r2SCAN run on Cr2Ge2STe3 (#160) (remark: another spin order may be lower) finished: magnetic moment = 8.01 μB/formula unit
PBE run on Zn3Cu5Gd4 (#6) finished: magnetic moment = 0.02 μB/formula unit
PBE run on TiZrCr2N4 (#25) (remark: another spin order may be lower) finished: magnetic moment = 4.31 μB/formula unit
r2SCAN run on Na6Ti2CrF18 (P321) (remark: another spin order may be lower) finished: magnetic moment = 2.00 μB/formula unit
r2SCAN run on Ni2SiP (#61) finished: magnetic moment = 0.00 μB/formula unit
HISS run on CeCuHf2N4 (Cmcm) (remark: another spin order may be lower) finished: magnetic moment = 1.00 μB/formula unit
r2SCAN+rVV10 run on Mo2ZrO8 (#164) finished: magnetic moment = 0.00 μB/formula unit
r2SCAN+rVV10 run on V14Mo14O76Se (R3) finished: magnetic moment = 0.00 μB/formula unit